{"formula": "trigonal KZnGa3P4", "sg": "P3m1, no. 156", "xc": "HSE", "phonon mean free path at 50% cumulative lattice thermal conductivity at 300 K (BTE, HSE06) [nm]": 33.9, "proportion of heat-carrying phonon scattering due to 4-phonon interactions at 300 K (Peierls-Boltzmann equation, HSE06 hybrid functional) [%]": 10.8}